{"compound": "GeInSbSe4", "space_group": "I-4m2", "method": "PET-OMat-S (machine-learned potential)", "unit cell volume [Å³]": 364.3, "number of formula units Z": 2}
{"compound": "TiAu6", "space_group": "C2/m", "method": "r²SCAN", "cell volume [Å³]": 2641, "number of formula units Z": 22}